Computed values

cubic Al12Ti (Im-3, #204) by r²SCAN => bulk modulus B_0 84 GPa
monoclinic ZnMgSe4 (P2_1/c, #14) by r2SCAN+rVV10 => bulk modulus B_0 63 GPa
monoclinic FeCo3MgO8 (C2/m, #12) by r2SCAN+U => bulk modulus B_0 118 GPa
tetragonal W4VSi3 (I4/mcm, #140) by PET-OMAD-S (machine-learned potential) => bulk modulus B_0 254 GPa
ScHfMnCo3 (R3m) by r2SCAN+rVV10 => bulk modulus B_0 140 GPa
C18H36La2O18S6 (P-1) by r2SCAN+rVV10 => bulk modulus B_0 26 GPa
orthorhombic InIr2Y2 (Immm, #71) by r²SCAN => bulk modulus B_0 120 GPa
La2Pd4InAl (P-3m1) by r²SCAN => bulk modulus B_0 88 GPa